Computed values

## Sr3Pd6Al2 in Im-3m
r2SCAN meta-GGA results
average QTAIM charge of Sr: 1.29 e
average QTAIM charge of Pd: -1.05 e
average QTAIM charge of Al: 1.29 e

## Hf₂TlC in P6₃/mmc, #194, +3% [0001] uniaxial strain
r2SCAN meta-GGA results
mean lateral strain ε_lat: -0.466 %

## LiCa₃Ni in P2₁/m, #11
r2SCAN meta-GGA results
formation energy per atom: -0.02 eV/atom

## KCu₂VSe₄ in Ama2, #40
r2SCAN meta-GGA results
second-order elastic constant C11: 39.1 GPa
second-order elastic constant C12: 13.8 GPa
second-order elastic constant C13: 11.1 GPa
second-order elastic constant C22: 32.9 GPa
second-order elastic constant C23: 15.2 GPa
second-order elastic constant C33: 71.1 GPa

## Sr₄Hf₃ZrO₁₂ in P1̄, #2, conduction electrons
r²SCAN + SOC results
S at carrier concentration 1e+18 cm⁻³ and T = 900 K: -695 uV/K
S at carrier concentration 1e+19 cm⁻³ and T = 900 K: -497 uV/K
S at carrier concentration 1e+20 cm⁻³ and T = 900 K: -305 uV/K
S at carrier concentration 1e+21 cm⁻³ and T = 900 K: -139 uV/K

## CaGaAl₂ in Pnma, #62
r2SCAN meta-GGA results
average QTAIM charge of Ca: 1.38 e
average QTAIM charge of Ga: -2.18 e
average QTAIM charge of Al: 0.40 e

## ScMg₂Rh in I4/mmm, #139
r2SCAN meta-GGA results
average QTAIM charge of Sc: 1.41 e
average QTAIM charge of Mg: 0.60 e
average QTAIM charge of Rh: -2.60 e

## ordered Rb₀.₄Na₀.₆H in C2/m, #12
r2SCAN meta-GGA results
E_hull: 21 meV/atom
cohesion energy: 1.89 eV/atom
density: 2.17 g/cm3

## omeiite (OsAs₂) in Pnnm, #58
HSE06 + SOC results
electrical conductivity per relaxation time σ/τ of the undoped material at 600 K: 0.00010 ×10¹⁸ per Ω m s
electrical conductivity per relaxation time σ/τ of the undoped material at 900 K: 0.0098 ×10¹⁸ per Ω m s

## Ag₃CuS₂ in R3̄m, #166
PET-OMat-S (machine-learned potential) results
K0: 47 GPa

## Mg2Rh2In3 in C2/m
r2SCAN meta-GGA results
rhodium 4d occupation number per atom: 8.7
occupied Rh 4d band centre relative to EF: -2.13 eV
indium 5s occupation number per atom: 1.2
occupied In 5s band centre relative to EF: -5.94 eV
indium 5p occupation number per atom: 2.3
occupied In 5p band centre relative to EF: -3.17 eV

## Pb2HfO6 in Pbcn
G0W0 with the Wannier-Mott model (from r²SCAN) results
remark: with the binding by the Wannier-Mott model
calculated optical band gap (G0W0-BSE): 1.99 eV
energy of the lowest-lying direct excitonic state at the G₀W₀+BSE level: 1.99 eV

## Ga₅AlP₆ in P3m1, #156
r2SCAN meta-GGA results
lowest optical-branch frequency at the BZ center (negative for an imaginary mode): 51.49 1/cm
lattice thermal conductivity (κxx + κyy + κzz)/3 at 300 K: 68.54 W/(m·K)
κph(300 K) perpendicular to the c axis: 78.52 W/(m·K)
isotopically pure lattice thermal conductivity κ_pure at 300 K, averaged over x, y and z: 71.92 W/(m·K)

## BaNiCrS₃ in Cmcm, #63
r2SCAN meta-GGA results
d ln M/d ln V: 0.90
inverse volume compressibility: 60.5 GPa

## Ba₂Cu₄GaGe₃ in P4̄m2, #115
r2SCAN meta-GGA results
imaginary dielectric function ε2 (interband only) at 0.5 eV: 44
imaginary dielectric function ε2 (interband only) at 0.75 eV: 30
imaginary dielectric function ε2 (interband only) at 1 eV: 28
imaginary dielectric function ε2 (interband only) at 1.25 eV: 24
imaginary dielectric function ε2 (interband only) at 1.5 eV: 17
imaginary dielectric function ε2 (interband only) at 2 eV: 11

## a-Y₀.₄O₀.₆, O self-interstitial (Oᵢ)
HSE06 hybrid DFT results
remark: this method failed its lab check; a learned potential made the glass
std. dev. of the 0/-1 charge transition level (above VBM, over sites): 0.26 eV
std. dev. of the -1/-2 charge transition level (above VBM, over sites): 0.31 eV
std. dev. of the 0/-2 charge transition level (above VBM, over sites): 0.22 eV